Task: estimate the r2SCAN result for orthorhombic Zr3GeB (No. 63).
Answer: energy above hull 85 meV/atom, cohesive energy 6.15 eV/atom, states at Fermi level 0.63 per eV per atom, unenhanced Sommerfeld coefficient 7.40 mJ/(mol K²) and density 6.48 g/cm³

Task: estimate the r2SCAN result for K2AuTeO6 (C2/m).
Answer: energy above hull 81 meV/atom, cohesive energy 3.49 eV/atom, states at Fermi level 0.33 per eV per atom, unenhanced Sommerfeld coefficient 7.8 mJ/(mol K²), density 5.46 g/cm³ and formation energy with spin-orbit coupling -1.052 eV/atom

Task: estimate the r²SCAN+rVV10 result for Sb2AsSe (Cm).
Answer: energy above hull 118 meV/atom, cohesive energy 2.85 eV/atom, states at Fermi level 0.31 per eV per atom, unenhanced Sommerfeld coefficient 2.96 mJ/(mol K²), density 6.33 g/cm³ and formation energy with spin-orbit coupling -0.007 eV/atom

Q: What does r2SCAN give for hexagonal ordered Mg7Sn0.5Si0.5 (No. 187)?
A: The energy above hull is 95 meV/atom, the cohesive energy is 1.98 eV/atom, the states at Fermi level is 0.41 per eV per atom, the unenhanced Sommerfeld coefficient is 7.76 mJ/(mol K²), the density is 2.32 g/cm³ and the formation energy with spin-orbit coupling is 0.008 eV/atom.

Q: What does r2SCAN give for La2YC6 (C2/m)?
A: The energy above hull is 28 meV/atom, the cohesive energy is 6.74 eV/atom, the states at Fermi level is 0.30 per eV per atom, the unenhanced Sommerfeld coefficient is 6.48 mJ/(mol K²) and the density is 5.06 g/cm³.

Q: What does r2SCAN give for tetragonal Hf4Ru3Ir (No. 139)?
A: The energy above hull is 28 meV/atom, the cohesive energy is 7.32 eV/atom, the states at Fermi level is 0.42 per eV per atom, the unenhanced Sommerfeld coefficient is 7.92 mJ/(mol K²), the density is 14.79 g/cm³ and the formation energy with spin-orbit coupling is -0.893 eV/atom.

Task: estimate the r2SCAN result for tetragonal Cu8Sn (No. 139).
Answer: energy above hull 39 meV/atom, cohesive energy 3.79 eV/atom, states at Fermi level 0.29 per eV per atom, unenhanced Sommerfeld coefficient 6.03 mJ/(mol K²), density 9.19 g/cm³ and formation energy with spin-orbit coupling 0.040 eV/atom

Task: estimate the r2SCAN result for monoclinic CrRu6Ir2 (No. 12).
Answer: energy above hull 62 meV/atom, cohesive energy 6.19 eV/atom, states at Fermi level 0.87 per eV per atom, unenhanced Sommerfeld coefficient 18.45 mJ/(mol K²), density 14.12 g/cm³ and formation energy with spin-orbit coupling -0.024 eV/atom